First-principles data

Calculations on B2AsP (space group I-42d) with r2SCAN+SOC yield an undoped a-axis Seebeck coefficient at 600 K of -237 uV/K, an undoped a-axis Seebeck coefficient at 900 K of -113 uV/K, an intrinsic Seebeck coefficient along the c axis at 600 K of 222 uV/K and an intrinsic Seebeck coefficient along the c axis at 900 K of 124 uV/K.
Calculations on Sc₆Rh₂O (space group P2₁/c, no. 14) with DFT (r2SCAN) yield an enthalpy of formation of -1.2 eV/atom.
Calculations on Sc₅HfGa₃ (space group P6₃/mcm, no. 193) with DFT (r2SCAN) yield an enthalpy of formation of -0.5 eV/atom.
Calculations on neutral interstitial indium in Pd₈In₂Bi (space group P4/mmm, no. 123) (33-atom simulation cell, with respect to the elemental phases) with AM05 (remark: doubtful: it includes the strain energy of another functional's geometry) yield a defect formation enthalpy ΔHf of -0.4 eV.
Calculations on K₂YUSe₄ (space group P2/m, no. 10) with r2SCAN+rVV10 yield an abs(m_spin) on U (SOC) of 2.53 Bohr magnetons.
With r2SCAN+DMFT at 600 K, we obtain for Bi2FeO6 (space group P42/mnm) a relative change in resistivity for a tenfold reduction in the assumed scattering rate of 45 %, a paramagnetic-state electron thermal conductivity at 600 K from dynamical mean-field theory of 5.7 W m-1 K-1 and a S²σ (paramagnetic, DMFT, T = 600 K) of 0.1 μW/(cm K²).
With HSE06+SOC, we obtain for Cd2ZnTe2Se (space group Cmc21) a Seebeck coefficient S of the undoped material at 900 K of -641 uV/K.
Calculations on CuCoGeS₄ (space group Imma, no. 74) with DFT (r2SCAN) yield a total (electronic + ionic) dielectric constant of 16.
Calculations on the 121Sb Mössbauer spectrum of AgSnSbTe3 (space group P21/m) with r2SCAN+rVV10 yield an isomer shift at Sb nuclei (InSb standard) of -5.87 mm/s, a Sb Mössbauer quadrupole coupling constant e²qQ of 0.75 mm/s, a Vzz(Sb) of -1.72 ×10²¹ V/m² and a Sb quadrupolar asymmetry parameter ηQ of 0.17.
With DFT (r2SCAN), we obtain for BaPd₃In₂ (space group P6/mmm, no. 191) a reflectivity at 450 nm of 41 %, a reflectivity at 550 nm of 57 %, a reflectivity at 633 nm of 61 % and a reflectivity at 650 nm of 61 %.
With r2SCAN+U, we obtain for Ba₅Ho₈Mn₄O₂₁ (space group I4/m, no. 87) an enthalpy of formation of -3.3 eV/atom.
With DFT (r2SCAN), we obtain for Y₄CoNi₃Sn₂ (space group Cm, no. 8) (biaxially strained by -0.5% in the (010) plane) an average volume per atom of 20 A^3/atom.
Calculations on Na₂HF (space group P4/mmm, no. 123) with DFT (LDA) yield an enthalpy of formation of -1.7 eV/atom.
With DFT (r2SCAN), we obtain for YAgSeS (space group R-3m) a VBM-referenced center of mass of the occupied S 3p partial DOS of -2.39 eV.
Calculations on Hf4In2CP (space group P-3m1) with DFT (r2SCAN) yield a minimum hafnium–carbon bond distance d_min of 2.31 Å, a minimum hafnium–phosphorus bond distance d_min of 2.49 Å and a minimum hafnium–indium bond distance d_min of 3.12 Å.
With DFT (r2SCAN), we obtain for Ca₂RhGaN (space group P4/mmm, no. 123) a crystallographic density Dx of 4.696 g/cm3, a mean nearest-neighbour (NN) spacing of 2.384 Å, a cell length a of 4.972 Å, a lattice parameter c of 3.815 Å and an average Rh-site bond length (2 nearest neighbors) of 1.908 Å.
With hybrid DFT (HSE06), we obtain for ZnMn3O(PO4)3 (space group P21/m) a calculated min. direct gap of 2.54 eV.
With r2SCAN+U, we obtain for the (001) surface of Mn2VO3(PO4) (space group Cm) (ending in half a plane of Mn over 2 O) an average surface formation energy of 0.96 J m-2 and an isotropic part of the mean tensile surface stress of -1.3 N/m.
With r2SCAN+U+rVV10, we obtain for CsCoCrCl₆ (space group C2, no. 5) an energy above the hull (EAH) of 45 meV per atom and a crystallographic density Dx of 2.91 g/cm3.
Calculations on NpFe₂Si₂ (space group I4/mmm, no. 139) with DFT (r2SCAN) yield a mean Np Bader volume of 19.9 Å^3, a mean Fe Bader volume of 13.0 Å^3 and a mean Si Bader volume of 16.3 Å^3.
Calculations on TiMnIrSi (space group F4̄3m, no. 216) with DFT (r2SCAN) yield an energy above the hull (EAH) of 80 meV per atom, an energy of cohesion of 5.66 eV/atom, a crystallographic density Dx of 10.55 g/cm3 and an E_form (SOC) of -0.731 eV/atom.
Calculations on La₃IrAl₃Sn₂ (space group P6̄2m, no. 189) with DFT (r2SCAN) yield an elastic constant C11 of 103 GPa, an elastic constant C12 of 47.3 GPa, an elastic constant C13 of 54.4 GPa, an elastic constant C33 of 153 GPa and an elastic constant C44 of 69.6 GPa.
Calculations on the (110) face of zircon-type GdVO₄ (2 O termination above GdV) with DFT (r2SCAN) yield an out-of-plane displacement of outer oxygen atoms (positive away from the slab centre) of 0.03 Å.
Calculations on K₃Ag₂CeBr₉ (space group P3̄m1, no. 164) with r2SCAN+rVV10 yield an enthalpy of formation of -1.5 eV/atom.